First-principles data

formula; space group; functional; result
Ba2ZnSe3; #62; HSE06; "theoretical lowest direct bandgap 2.62 eV; bandgap calculated with spin–orbit coupling (SOC) 2.48 eV; theoretical direct band gap with SOC 2.48 eV"
CuVO(SeO3)2; #14; HSE06; theoretical lowest direct bandgap 2.90 eV
SrIn2P2; #11; HSE06; "theoretical lowest direct bandgap 1.00 eV; bandgap calculated with spin–orbit coupling (SOC) 1.00 eV"
Eu3Sb5O12; #217; HSE06; theoretical lowest direct bandgap 2.30 eV
ordered Rb0.5Li0.5PuSe2; #63; HSE06; theoretical lowest direct bandgap 1.74 eV
C10H8N4O2; #14; r²SCAN+rVV10; theoretical lowest direct bandgap 1.62 eV
CsZrF5; P4/mmm; HSE06; "theoretical lowest direct bandgap 8.23 eV; bandgap calculated with spin–orbit coupling (SOC) 8.20 eV"
Ba2CaP2; Ibam; HSE06; theoretical lowest direct bandgap 1.15 eV
CsRb2CrO4; #121; HSE06; theoretical lowest direct bandgap 2.57 eV
Sr(BH4)2; Pbcn; HSE06; "theoretical lowest direct bandgap 7.26 eV; bandgap calculated with spin–orbit coupling (SOC) 7.11 eV"
KSeF6; #166; HSE06; theoretical lowest direct bandgap 1.74 eV
Tl2PdAs2Se5; #2; r²SCAN+rVV10; theoretical lowest direct bandgap 0.73 eV
BaSn2F6; #15; HSE06; "theoretical lowest direct bandgap 5.05 eV; bandgap calculated with spin–orbit coupling (SOC) 4.89 eV; theoretical direct band gap with SOC 5.03 eV"
ordered Cs0.5K0.5SnSb; #156; HSE06; "theoretical lowest direct bandgap 0.67 eV; bandgap calculated with spin–orbit coupling (SOC) 0.52 eV; theoretical direct band gap with SOC 0.59 eV"
CrNbMoO6; #15; HSE06; theoretical lowest direct bandgap 1.13 eV
Rb2TlF3; #12; HSE06; "theoretical lowest direct bandgap 5.16 eV; bandgap calculated with spin–orbit coupling (SOC) 4.97 eV; theoretical direct band gap with SOC 4.99 eV"